- cubic Au3 Cr1 (Pm3̄m): vdW-DF2 lowest optical phonon at the zone centre (negative if imaginary) 66.15 cm⁻¹
- rhombohedral Fe5 V3 (R32): DFT-PBEsol (remark: doubtful) lowest optical phonon at the zone centre (negative if imaginary) 156.9 cm⁻¹
- monoclinic Bi1 Ge2 Sb1 Se5 (Cm): DFT-r2SCAN lowest optical phonon at the zone centre (negative if imaginary) -75.42 cm⁻¹
- orthorhombic Bi1 Cd1 In1 Mg1 (Pmmm), -1.6% uniaxial strain parallel to [001]: MACE-MPA-0 (machine-learned potential) (remark: doubtful: it relaxed to a cell whose proportions differ from the given one's by over 8%) lowest optical phonon at the zone centre (negative if imaginary) 25.35 cm⁻¹
- orthorhombic trifluorosilane (Cmc2₁), at 4.5 GPa: r2SCAN+D3(BJ) lowest optical phonon at the zone centre (negative if imaginary) 80.93 cm⁻¹
- trigonal C3 Hf3 Ta2 V1 (P3m1): PET-OMAD-S (machine-learned potential) lowest optical phonon at the zone centre (negative if imaginary) 44.39 cm⁻¹
- orthorhombic Pd1 Y1 (Cmcm), +2.4% uniaxial strain parallel to [010]: DFT-r2SCAN lowest optical phonon at the zone centre (negative if imaginary) 90.37 cm⁻¹
- Li3N (P6/mmm), +2% biaxial strain in the (0001) plane, other dimensions held: DFT-r2SCAN (remark: doubtful: two programs disagree under PBEsol) lowest optical phonon at the zone centre (negative if imaginary) 67.12 cm⁻¹
- tetragonal S1 Sc2 (P4/nmm), under biaxial strain of -0.75% in the (100) plane: PET-OMat-S (machine-learned potential) lowest optical phonon at the zone centre (negative if imaginary) 92.60 cm⁻¹
- monoclinic chlorine (P2₁/c), at 3 GPa: HSE06+D3 lowest optical phonon at the zone centre (negative if imaginary) 86.06 cm⁻¹
- orthorhombic Nb1 Ni2 V3 (Fmm2), keeping the Ta₃NbNi₂ lattice: DFT-PBEsol lowest optical phonon at the zone centre (negative if imaginary) 75.73 cm⁻¹
- tetragonal Fe6 Ga1 Tl1 (P4/mmm): DFT-PBEsol lowest optical phonon at the zone centre (negative if imaginary) 93.06 cm⁻¹
- hexagonal Ca1 Cu1 P1 (P6₃/mmc): DFT-PBEsol lowest optical phonon at the zone centre (negative if imaginary) 102.5 cm⁻¹
- tetragonal Ag2 Be1 Se4 Ti1 (I4̄): DFT-r2SCAN lowest optical phonon at the zone centre (negative if imaginary) 32.40 cm⁻¹, mean electronic relative permittivity 8.551, long-wavelength refractive index (mean over directions) 2.924
- orthorhombic ordered Mg₀.₇₅Cd₀.₂₅O (Imm2): PET-MAD-S 1.6+D3(BJ) (machine-learned potential) lowest optical phonon at the zone centre (negative if imaginary) 133.5 cm⁻¹, mean lattice thermal conductivity at 300 K 12.83 W/(m K), mean lattice thermal conductivity at 300 K with a single isotope of each element 13.18 W/(m K)
- Ni3ZnC (Pm-3m): DFT-r2SCAN lowest optical phonon at the zone centre (negative if imaginary) 149.6 cm⁻¹
- tetragonal Al1 In1 La1 Sr1 (P4mm): DFT-HSE06 lowest optical phonon at the zone centre (negative if imaginary) 81.85 cm⁻¹
- trigonal Cd4 Hg2 S1 Te5 (P3m1), under biaxial strain of +2% in the (0001) plane: PET-OMAD-S (machine-learned potential) lowest optical phonon at the zone centre (negative if imaginary) 14.40 cm⁻¹
- tetragonal B1 Ir1 Ni2 Zn1 (P4/mmm): DFT-HSE06 lowest optical phonon at the zone centre (negative if imaginary) 98.47 cm⁻¹
- 1T-HfSe2 (P-3m1), -2.4% uniaxial strain along [11-20], other dimensions held: PET-OMAD-S+D3(BJ) (machine-learned potential) lowest optical phonon at the zone centre (negative if imaginary) 109.0 cm⁻¹
- orthorhombic Al1 Ga5 N6 (Cmmm): DFT-HSE06 lowest optical phonon at the zone centre (negative if imaginary) 161.9 cm⁻¹
- tetragonal Ru1 Si2 (P4/mmm): DFT-r2SCAN lowest optical phonon at the zone centre (negative if imaginary) 208.3 cm⁻¹
- rhombohedral ordered Ga₀.₅Al₀.₅O (R3̄m): DFT-PBEsol lowest optical phonon at the zone centre (negative if imaginary) 108.3 cm⁻¹
- r-boron monosulfide (R3̄m): r2SCAN+rVV10 lowest optical phonon at the zone centre (negative if imaginary) 211.0 cm⁻¹, mean lattice thermal conductivity at 300 K 146.2 W/(m K), lattice thermal conductivity across the c axis at 300 K 216.5 W/(m K), lattice thermal conductivity along the c axis at 300 K 5.451 W/(m K), mean lattice thermal conductivity at 300 K with a single isotope of each element 162.3 W/(m K)